DFT results

Crystal, Space group, Functional, Remark, Result
CuNiWS4, "P-42c, #112", r²SCAN, the magnetic order is undecided, net moment per formula unit 0.00 μB
K2BaCo2F8, R-3m, PBE+U, another spin order may be lower, magnetic moment 6.01 μB/formula unit